DFT results

Within r2SCAN+rVV10, fluorite CaF$_2$ is found to have a cell volume V of 159.5 Å³ and a number of formula units Z of 4. Within r2SCAN, CdFeF5 [C2/c] is found to have a cell volume (Z = 4) of 395.1 Å³. ordered Ga$_{0.5}$Al$_{0.5}$Sb [P$\bar{4}$m2] was studied in LDA, where its volume of the unit cell (4 atoms) equals 112.3 Å³ and its volume per atom equals 28.08 Å³. Within r2SCAN, Mg$_3$PtAl$_3$Si$_2$ [P$\bar{6}$2m] is found to have a unit cell volume (9 atoms) of 154.2 Å³ and a volume per atom of 17.13 Å³. Tl$_2$ZrCl$_4$Br$_2$ [C2/m] was studied in PET-OMAD-S (machine-learned potential), where its volume of the conventional unit cell (Z = 2) equals 525.2 Å³. NaZnZr$_2$F$_{11}$ [C2/m] was studied in r2SCAN, where its volume of the unit cell (Z = 2) equals 425.7 Å³. Within r2SCAN, Hf$_2$AlB$_6$ [P6/mmm] is found to have a unit cell volume (9 atoms) of 84.88 Å³. Cs$_2$LiGaH$_4$F$_2$ [C2/m] was studied in PBEsol, where its unit-cell volume (20 atoms) equals 316.8 Å³. YAlCl$_6$ [C2] was studied in HSE06+D3, where its cell volume V equals 433.2 Å³ and its number of atoms in the cell equals 16. Within PBEsol, HfZrSi$_2$O$_8$ [I$\bar{4}$m2] is found to have a cell volume V of 260.1 Å³ and a number of formula units Z of 2. Within PET-OMat-S (machine-learned potential), NbW [Cmme] is found to have a volume of the unit cell of 137.1 Å³ and a number of atoms in the cell of 8. CoCu$_7$ [P2$_1$/m] was studied in MEAM (force field), where its volume of the unit cell equals 188.4 Å³ and its number of atoms in the cell equals 16. ringwoodite (Mg$_2$SiO$_4$) was studied in PET-MAD-S 1.6 (machine-learned potential), where its unit-cell volume (56 atoms) equals 523.8 Å³. K2NaSb [Fm-3m] was studied in r2SCAN+rVV10, where its cell volume V (Z = 4) equals 563.7 Å³. Rb3MoBr6 [P6322] was studied in r2SCAN+rVV10, where its unit-cell volume equals 866.4 Å³ and its number of atoms in the cell equals 20. Within r2SCAN, YSc$_3$O$_8$ [Cm] is found to have a cell volume (24 atoms) of 267.4 Å³. Ga2Al4N5As [Cm] was studied in PBEsol, where its volume of the conventional unit cell equals 294.0 Å³ and its number of formula units Z equals 2. SrTa$_2$O$_6$ [C2/m] was studied in r2SCAN, where its unit-cell volume (18 atoms) equals 266.0 Å³. Within r2SCAN, NaPbNi$_2$Te$_2$ [P6$_3$/mmc] is found to have a conventional cell volume (12 atoms) of 268.2 Å³. PbAlAtO$_6$ [P312] was studied in r2SCAN, where its unit cell volume (9 atoms) equals 127.3 Å³. Co2HfV [P4/mmm] was studied in HSE06, where its unit cell volume equals 57.68 Å³ and its number of atoms in the cell equals 4. CaMg$_2$As$_2$ [P$\bar{3}$m1] was studied in r2SCAN, where its volume of the unit cell equals 116.4 Å³ and its number of formula units Z equals 1. Within optPBE-vdW, Cd$_4$Al [Immm] is found to have a unit cell volume of 222.3 Å³ and a number of formula units Z of 2. chalcopyrite MgSnP$_2$ was studied in PBEsol, where its cell volume V (16 atoms) equals 397.0 Å³. Within LDA, TaNi$_2$Ga [Fm$\bar{3}$m] is found to have a unit cell volume (Z = 4) of 200.3 Å³. Pm$_{15}$SbSe$_8$O$_{48}$ [P1] was studied in r2SCAN, where its volume of the unit cell equals 936.7 Å³ and its number of atoms in the cell equals 72. V2NbSi2 [P4/mbm] was studied in r2SCAN+SOC, where its unit cell volume (10 atoms) equals 139.8 Å³. Within r2SCAN, RbAgPb$_3$ [I4mm] is found to have a unit-cell volume (10 atoms) of 329.0 Å³. SiO2 [Fd-3m] was studied in r2SCAN, where its unit cell volume (24 atoms) equals 405.6 Å³ and its volume per atom equals 16.90 Å³. Within AM05, BC$_2$N [Pmm2] is found to have a unit cell volume (4 atoms) of 23.29 Å³. Within r2SCAN, Nb$_3$Al$_2$N [P4$_1$32] is found to have a volume of the conventional unit cell of 348.2 Å³ and a number of atoms in the cell of 24. Hf2SnSb3 [P-4m2] was studied in MACE-MPA-0 (machine-learned potential), where its volume of the unit cell equals 140.8 Å³ and its number of atoms in the cell equals 6.